DFT results

| Compound | Symmetry | Method | Computed energy band gap [eV] |
|---|---|---|---|
| C11b Cr2Al | I4/mmm | HISS | 0.0 |